{"formula": "Cd₂MgHgS₂Te₂", "sg": "#8", "xc": "r²SCAN", "volume of the unit cell (48 atoms) [Å³]": 1422}